First-principles data

PmTbS$_{3}$ (promethium terbium sulfide) [Pnma] by r2SCAN meta-GGA => effective mass of holes in the a direction 0.74 m₀, c-axis hole mass m$_{h}$,c 1.0 m₀, hole eff. mass (b direction) 1.0 m₀
CeP$_{2}$S$_{7}$Tl$_{2}$ [P2$_{1}$/c] by RPBE (remark: it relaxed far from the starting structure) => formation energy -0.7 eV atom⁻¹